Within r2SCAN+rVV10, RbKH in R-3m is found to have a unit cell volume (hexagonal axes, Z = 6) of 723.8 Å³.
orthorhombic RhO₂ (rhodium(IV) oxide) in Pbcn was studied in r2SCAN+rVV10, where its cell volume V equals 122.2 Å³, its number of formula units Z equals 4 and its volume per atom equals 10.18 Å³.
Within Stillinger-Weber (force field), cubic Zn₄TeS₃ in P4̄3m is found to have a unit cell volume of 177.0 Å³, a number of formula units Z of 1 and a volume per atom of 22.13 Å³.
trigonal lead mercury tin sulfide PbHgSnS₃ in P3m1 was studied in PET-OMAD-S (machine-learned potential), where its unit-cell volume (6 atoms) equals 138.0 Å³.
Within DFT (r2SCAN), orthorhombic scandium nickel telluride Sc₇Ni₂Te₂ in Imm2 is found to have a volume of the unit cell of 473.9 Å³ and a number of formula units Z of 2.
cubic Ag₃HgLi₁₂ intermetallic in Pm3̄m was studied in SevenNet-l3i5 (machine-learned potential), where its unit cell volume equals 275.3 Å³, its number of atoms in the cell equals 16 and its volume per atom equals 17.21 Å³.
Within r2SCAN+rVV10, monoclinic barium strontium arsenide BaSrAs₆ in Cm is found to have a cell volume V of 420.2 Å³ and a number of formula units Z of 2.
Within PET-OMat-S+D3(BJ) (machine-learned potential), tetragonal RbNaHI in P4mm is found to have a unit cell volume (4 atoms) of 131.7 Å³.
trigonal CrPtGa intermetallic in P3m1 was studied in DFT (PBEsol) (remark: doubtful), where its cell volume V equals 83.02 Å³ and its number of formula units Z equals 2.
alpha-lithium iodate was studied in DFT (PBEsol), where its unit cell volume equals 128.0 Å³, its number of formula units Z equals 2 and its volume per atom equals 12.80 Å³.
Within DFT (r2SCAN), hexagonal Nb₄InC₂Bi in P6̄m2 is found to have a unit-cell volume (8 atoms) of 130.5 Å³ and a volume per atom of 16.31 Å³.
hexagonal actinium palladium arsenide AcPdAs in P6₃/mmc was studied in DFT (r2SCAN), where its cell volume V (6 atoms) equals 145.3 Å³.
Within DFT (PBEsol), Ta₂AlC MAX phase is found to have a conventional cell volume (8 atoms) of 112.9 Å³.
Within DFT (r2SCAN), SnNb2O6 in C2/c is found to have a cell volume V of 469.0 Å³ and a number of formula units Z of 4.
orthorhombic MgIn₂AlSn₂ intermetallic in Ibam was studied in r2SCAN+rVV10, where its unit cell volume (Z = 4) equals 591.7 Å³ and its volume per atom equals 24.66 Å³.
Within r2SCAN+D4, 6H-carborundum in P6₃mc is found to have a unit-cell volume of 123.1 Å³, a number of atoms in the cell of 12 and a volume per atom of 10.26 Å³.